- Sc5IrNi4 (P4/mmm), (101) face, t_film = 9.2 Å: r2SCAN+rVV10 work function 3.7 eV
- gamma-CuTi-type ZrAg, (001) face, top layer Ag, then Zr: r2SCAN work function 4.2 eV